First-principles data

Sc4CSe2 [Cmmm, #65] | r2SCAN meta-GGA | energy of formation -1.24 eV per atom
ScCo12B6 [R-3m, #166] | r2SCAN meta-GGA | net moment 0.51 μB per atom
CrFe2Ru [I4/mmm, #139] | vdW-DF (remark: doubtful: it includes the strain energy of another functional's geometry) | energy of formation 0.19 eV per atom
SrSn2As2 [R-3m, #166], point defect v_As^{0}, As-rich regime | r2SCAN+rVV10 | defect formation energy 2.41 eV
Cs2PdHgBr6 [I4/mmm] | TASK | onset of strong absorption (10 per μm) 2.738 eV | reflectance at 589 nm 12.97 % | refractive index at 589 nm 2.015 | extinction coefficient at 589 nm 0.414 | refractive index at 193 nm 1.796 | extinction coefficient at 193 nm 0.387
Ag4Hg3Sn2Se9 [P1], Se vacancy, site 1a at -0.04 0.34 0.41 | DD-RSH-CAM (remark: further charges may be stable) | transition level above valence band (+2/0) 0.36 eV | transition level below conduction band (+2/0) 0.86 eV
Na2Ni(CN)4·3H2O [P-1, #2] | r2SCAN+rVV10 shifted to the HSE06 gap | refractive index at 589 nm (nearly perpendicular to the bc plane) 1.52 | refractive index at 589 nm (at 39° from b) 1.70 | refractive index at 589 nm (at 38° from c) 1.72
InAlF4 [I4/mcm] | r2SCAN meta-GGA | energy of formation -3.17 eV per atom
C12H16N6O20Zn [P-1] | r2SCAN+rVV10 | electron mass (at 6° from a) 3.6 m_e | electron mass (at 6° from the normal to the ac plane) 7.8 m_e
Ca3Ga5 [Cmcm, #63], n-type carriers | r2SCAN+SOC (remark: The undoped crystal's own electrons and holes change the coefficient by 10 μV/K or more up to 10²¹ per cm³ at 300 K, up to 10²¹ at 600 K and up to 10²¹ at 900 K, and the second set's often at heavier doping and lower temperature too. Those values, of which some even have their sign reversed, hang on the overlap, and on giving electrons and holes the same relaxation time. r2SCAN can close a real gap. HSE06 gives these bands no gap) | Seebeck coefficient at 300 K (doping 1e+18 per cm³) 5 μV/K | Seebeck coefficient at 300 K (doping 1e+19 per cm³) 5 μV/K
KAuP2 [C2/c] | r2SCAN meta-GGA | calculated band gap 0.48 eV
Y3RhO6 [R-3], at 300 K | r2SCAN meta-GGA | frequency below which heat is carried (50%) 63 cm-1 | frequency below which heat is carried (90%) 164 cm-1
MgLa2SiO6 [I4/m] | MACE-MPA-0 (machine-learned potential) | energy of formation -3.30 eV per atom
2H-WSe2, point defect Pt_W | r2SCAN+rVV10 with HSE06 band edges | zero phonon line (hole capture at charge -1) 0.80 eV | relaxation energy (hole capture at charge -1) 0.08 eV | emission peak if radiative (hole capture at charge -1) 0.72 eV | emission width at 300 K (hole capture at charge -1) 0.15 eV
KWCl6 [C2/c, #15] | r2SCAN+U+rVV10 | electrons per atom (filled shells, K 3p) 6.0 | band centre from the valence band top (filled shells, K 3p) -12.38 eV | electrons per atom (filled shells, W 5d) 4.1 | electrons per atom (filled shells, Cl 3p) 5.4 | band centre from the valence band top (filled shells, Cl 3p) -2.50 eV
La5MgRe3O16 [P-1, #2] | HSE06 hybrid DFT | calculated least direct gap 1.54 eV